Simulation summary

## VPt3 [Pm-3m]
r2SCAN meta-GGA results
unit cell volume (4 atoms): 59.28 Å³
volume per atom: 14.82 Å³